Simulation summary

With HSE, we obtain for Mg1 O8 Pd4 (R$\bar{3}$m, #166) (under +2.4% shear between [11$\bar{2}$0] and [1$\bar{1}$00]) (remark: doubtful) a theoretical smallest valence-to-conduction band gap at the same k-point of 1.352 eV. Calculations on AgGaOS (P21/c) with GW (G0W0 from r2SCAN) yield a theoretical smallest valence-to-conduction band gap at the same k-point of 2.059 eV and a median of the energy distribution of optical transitions of 7.083 eV.